Calculated properties

compound & symmetry & case & theory & remark & result \\
\hline
SnO/arsenene van der Waals heterostructure & - & - & r2SCAN+rVV10 & - & binding energy 10.8 meV/Å²; spacing 3.89 Å; interface dipole -0.102 eV \\
trigonal NbMoSeTe$_{3}$ & P3m1 & vanadium at the Nb position, 1 in 4 & HSE12 & - & net spin moment of the cell 2.001 μB; largest spin moment on one atom 2.053 μB \\
orthorhombic CaSc$_{2}$Te$_{4}$ & Cmcm & - & r2SCAN+rVV10 & - & mean Bader charge (Ca) 1.48 e; mean Bader charge (Sc) 1.70 e; mean Bader charge (Te) -1.22 e \\
low-temperature 4H-strontium manganese trioxide & - & - & r2SCAN+U & - & distance to the next valence band of its spin 0.12 eV \\
cubic TiSiO$_{4}$ (titanium orthosilicate) & F$\bar{4}$3m & - & HSE06 & without LO-TO splitting & highest zone-center phonon frequency 1110 cm⁻¹ \\
rhombohedral In$_{2}$Nb$_{6}$VCl$_{18}$ & R$\bar{3}$ & - & r2SCAN+U & - & band centre from the valence band top (filled shells, V 3d) -1.27 eV; electrons per atom (filled shells, Cl 3p) 5.3; band centre from the valence band top (filled shells, Cl 3p) -4.64 eV \\
CuBi2CrO6 & C2/m & - & PBEsol & doubtful & lowest optical phonon at the zone centre (negative if imaginary) -74.72 cm⁻¹ \\
tetragonal Pb$_{6}$SnSe$_{7}$ & I4/mmm & - & SevenNet-0 (machine-learned potential) & - & elastic constant C44 9.45 GPa; Poisson's ratio (Hill average) 0.306; longitudinal speed of sound in a polycrystal 2.927 km/s; transverse speed of sound in a polycrystal 1.548 km/s; elastic Debye temperature 166.2 K \\